First-principles data

When scandium tantalate (110) deposited on silicon carbide (110) (F$\bar{4}$3m) is calculated with r2SCAN+rVV10 with HSE06 band edges, the valence band offset E$_{v}$(ScTaO$_{4}$) − E$_{v}$(SiC) is -2.55 eV and the conduction band offset E$_{c}$(ScTaO$_{4}$) − E$_{c}$(SiC) is 1.02 eV.
When tantalum borate (100) deposited on Ca$_{2}$Pt$_{3}$O$_{8}$(0001) is calculated with r2SCAN+rVV10 with HSE06 band edges, the valence band offset E$_{v}$(TaBO$_{4}$) − E$_{v}$(Ca$_{2}$Pt$_{3}$O$_{8}$) is -3.75 eV and the conduction band offset E$_{c}$(TaBO$_{4}$) − E$_{c}$(Ca$_{2}$Pt$_{3}$O$_{8}$) is -1.42 eV.
When SrMg$_{2}$As$_{2}$(0001) deposited on Cu$_{2}$HgGeS$_{4}$(110) is calculated with r2SCAN+rVV10 with HSE06 band edges, the valence band offset E$_{v}$(SrMg$_{2}$As$_{2}$) − E$_{v}$(Cu$_{2}$HgGeS$_{4}$) is 0.38 eV and the conduction band offset E$_{c}$(SrMg$_{2}$As$_{2}$) − E$_{c}$(Cu$_{2}$HgGeS$_{4}$) is 1.16 eV.
When barium calcium tungstate (112) deposited on cuprous oxide (110), lattice match 2 is calculated with r2SCAN+rVV10 with HSE06 band edges, the valence band offset E$_{v}$(Ba$_{2}$CaWO$_{6}$) − E$_{v}$(Cu$_{2}$O) is -2.68 eV and the conduction band offset E$_{c}$(Ba$_{2}$CaWO$_{6}$) − E$_{c}$(Cu$_{2}$O) is -0.385 eV.
When Sr$_{3}$P$_{4}$(110) deposited on AlInP$_{2}$(100) [zincblende (110)], lattice match 2 is calculated with r2SCAN+rVV10 with HSE06 band edges, the valence band offset E$_{v}$(Sr$_{3}$P$_{4}$) − E$_{v}$(AlInP$_{2}$) is 0.632 eV and the conduction band offset E$_{c}$(Sr$_{3}$P$_{4}$) − E$_{c}$(AlInP$_{2}$) is -0.0542 eV.
We ran r2SCAN+rVV10 with HSE06 band edges on I4/m CsAgO(100) on Pnma SrCaGe(101), fit 2 and found that its valence band offset E$_{v}$(CsAgO) − E$_{v}$(SrCaGe) is -2.29 eV and its conduction band offset E$_{c}$(CsAgO) − E$_{c}$(SrCaGe) is -0.418 eV.
When AlGaAs$_{2}$(100) [zincblende (110)] deposited on aluminum arsenide (110) is calculated with r2SCAN+rVV10 with dielectric-dependent hybrid r2SCAN band edges (remark: not checked against measurements), the valence band offset E$_{v}$(AlGaAs$_{2}$) − E$_{v}$(AlAs) is 0.35 eV and the conduction band offset E$_{c}$(AlGaAs$_{2}$) − E$_{c}$(AlAs) is -0.03 eV.
We ran r2SCAN+rVV10 with HSE06 band edges on SrBi$_{2}$O$_{4}$(100) deposited on lithium nitride (10$\bar{1}$0) and found that its valence band offset E$_{v}$(SrBi$_{2}$O$_{4}$) − E$_{v}$(Li$_{3}$N) is -2.12 eV and its conduction band offset E$_{c}$(SrBi$_{2}$O$_{4}$) − E$_{c}$(Li$_{3}$N) is -0.60 eV.
We ran r2SCAN+rVV10 with HSE06 band edges on rubidium auride oxide (100) deposited on gallium arsenide (100), lattice match 2 and found that its valence band offset E$_{v}$(Rb$_{3}$AuO) − E$_{v}$(GaAs) is -0.805 eV and its conduction band offset E$_{c}$(Rb$_{3}$AuO) − E$_{c}$(GaAs) is -1.14 eV.
We ran r2SCAN+rVV10 with HSE06 band edges on I4/mmm BaO2(001) on Pnnm RuP2(101) and found that its valence band offset E$_{v}$(BaO$_{2}$) − E$_{v}$(RuP$_{2}$) is -0.602 eV and its conduction band offset E$_{c}$(BaO$_{2}$) − E$_{c}$(RuP$_{2}$) is 2.21 eV.
We ran r2SCAN+rVV10 with HSE06 band edges on P21/m HfSe3(001) on Immm CsS(011) and found that its valence band offset E$_{v}$(HfSe$_{3}$) − E$_{v}$(CsS) is -0.54 eV and its conduction band offset E$_{c}$(HfSe$_{3}$) − E$_{c}$(CsS) is -2.42 eV.
We ran r2SCAN+rVV10 with HSE06 band edges on Sr$_{3}$P$_{4}$(010) deposited on GST124(0001) and found that its valence band offset E$_{v}$(Sr$_{3}$P$_{4}$) − E$_{v}$(GeSb$_{2}$Te$_{4}$) is -0.258 eV and its conduction band offset E$_{c}$(Sr$_{3}$P$_{4}$) − E$_{c}$(GeSb$_{2}$Te$_{4}$) is 1.02 eV.